DFT results

compound	symmetry	case	method	result
V2Al3	P4/m	-	r2SCAN meta-GGA	cohesive energy 4.29 eV/atom; states at Fermi level 0.65 per eV per atom; unenhanced Sommerfeld coefficient 7.70 mJ/(mol K²); density 4.26 g/cm³
MoP2	#36	ε_biax = -2% in the (100) plane	PBEsol+DMFT	electronic heat capacity coefficient γ 1.449 mJ/(mol K²)
RuAuP	#216	-	PBEsol+DMFT	electronic heat capacity coefficient γ 4.137 mJ/(mol K²)
SrZn2Bi2	#69	-	r2SCAN+rVV10	energy above hull 118 meV/atom; cohesive energy 2.42 eV/atom; states at Fermi level 0.25 per eV per atom; unenhanced Sommerfeld coefficient 2.90 mJ/(mol K²); density 7.87 g/cm³; formation energy with spin-orbit coupling -0.322 eV/atom
CaRuCuSi2	I-4m2	-	PBEsol+DMFT	electronic heat capacity coefficient γ 6.620 mJ/(mol K²)
La6Ge2Bi3Te	#12	-	r2SCAN+rVV10	energy above hull 58 meV/atom; cohesive energy 4.89 eV/atom; states at Fermi level 0.49 per eV per atom; unenhanced Sommerfeld coefficient 13.7 mJ/(mol K²); density 7.07 g/cm³; formation energy with spin-orbit coupling -1.259 eV/atom
CrMoTe4	P1	-	r2SCAN+rVV10	energy above hull 103 meV/atom; cohesive energy 3.54 eV/atom; states at Fermi level 0.36 per eV per atom; unenhanced Sommerfeld coefficient 5.16 mJ/(mol K²); density 6.98 g/cm³; formation energy with spin-orbit coupling -0.239 eV/atom
CuCrHfS4	#11	-	r2SCAN meta-GGA	energy above hull 90 meV/atom; cohesive energy 4.82 eV/atom; states at Fermi level 0.24 per eV per atom; unenhanced Sommerfeld coefficient 3.92 mJ/(mol K²); density 5.16 g/cm³; formation energy with spin-orbit coupling -1.162 eV/atom
La3Pd7Ga2	#139	-	r2SCAN meta-GGA	energy above hull 88 meV/atom; cohesive energy 4.64 eV/atom; states at Fermi level 0.43 per eV per atom; unenhanced Sommerfeld coefficient 12.2 mJ/(mol K²); density 8.89 g/cm³
YRh2Ga2	#139	-	r2SCAN meta-GGA	energy above hull 4 meV/atom; cohesive energy 5.02 eV/atom; states at Fermi level 0.43 per eV per atom; unenhanced Sommerfeld coefficient 5.05 mJ/(mol K²); density 8.18 g/cm³
CuAuZn	#107	-	r2SCAN meta-GGA	energy above hull 21 meV/atom; cohesive energy 3.07 eV/atom; states at Fermi level 0.26 per eV per atom; unenhanced Sommerfeld coefficient 1.86 mJ/(mol K²); density 12.72 g/cm³; formation energy with spin-orbit coupling -0.147 eV/atom
La2AgP2O	C2/m	-	r2SCAN meta-GGA	vibrational entropy (50 K) 22.2 J/(mol K); vibrational entropy (100 K) 67.2 J/(mol K); vibrational entropy (200 K) 141.6 J/(mol K); vibrational entropy (298 K) 194.4 J/(mol K); vibrational entropy (600 K) 294.0 J/(mol K); vibrational entropy (1000 K) 369.0 J/(mol K)